| Crystal | Space group | Case | Functional | Cleavage energy [J m⁻²] |
|---|---|---|---|---|
| Sb2STe2 | P2/m, no. 10 | 2D sheet, 1-layer | HSE06+D3 | 0.2 |